Crystal & Space group & Functional & Result \\
\hline
NaCl-type YS & - & MACE-MPA-0 (machine-learned potential) & cell volume V (Z = 4) 170.0 Å³ \\
orthorhombic TaNb$_3$Mo$_4$ & Pmm2 & PET-OMAD-S (machine-learned potential) & volume of the unit cell 133.3 Å³; number of formula units Z 1 \\
AlB2-type LuB$_2$ & - & LDA & unit cell volume 31.99 Å³; number of atoms in the cell 3 \\
cubic LiAg$_2$Al & Fm-3m & PBE & conventional cell volume (16 atoms) 255.0 Å³ \\
rhombohedral Y$_2$GaSe & R-3m & r²SCAN & cell volume (hexagonal axes) 298.0 Å³; number of formula units Z 3 \\
trigonal MnTcI$_3$Br$_3$ & P3 & r2SCAN+U & unit cell volume 281.7 Å³; number of formula units Z 1 \\
ZrAgInSn & Pmmm & PET-OMAD-S (machine-learned potential) & unit cell volume (4 atoms) 81.31 Å³ \\
tetragonal GeSi$_3$ & P-4m2 & r²SCAN & conventional cell volume 165.5 Å³; number of formula units Z 2 \\